r2SCAN+rVV10 with HSE06 band edges predicts that R-3 MgPdF6(01-12) on C2/c LuNbO4(010) has a valence offset (film less substrate) of -1.39 eV and a conduction offset (film less substrate) of -2.35 eV.
DFT (r2SCAN) gives LaBiO₂S (space group P3m1, No. 156) an energy of formation of -2.26 eV per atom.
DFT (r2SCAN) gives Y2Ag5PtP2 (space group Fmm2) a volume of 19.4 Å³ per atom.
DFT (r2SCAN) gives amorphous In39Sn35Ga26 oxide (remark: a learned potential made the glass) a static dielectric constant of 14.168.
r2SCAN+U predicts that CaLaFeVO₆ (space group P1, No. 1) has a distance to the next valence band of its spin of 0.01 eV.
hybrid DFT (HSE06) gives RbHBrI (space group Pm, No. 6) a calculated band gap of 4.69 eV.
DFT (r2SCAN) predicts that Mg₂Pt₄CuSi₃ (space group P4̄m2, No. 115) has a permittivity at 633 nm (ε1) of -11 and a permittivity at 633 nm (ε2) of 18.
DFT (r2SCAN) gives NbFe2Pd6 (space group C2/m) an energy of formation of -0.24 eV per atom.